We ran DFT (r2SCAN) on VMo<sub>2</sub>S<sub>4</sub> (space group P-1) and found that its magnetic moment is 0.00 μB/formula unit.